DFT results

With r2SCAN meta-GGA, we obtain for SnPtYb [P-62m, hexagonal] a bulk modulus K of 101 GPa. Calculations on Zn2Pd3Cd2Mg [Immm, orthorhombic] with GGA-PBEsol yield a bulk modulus K of 119 GPa.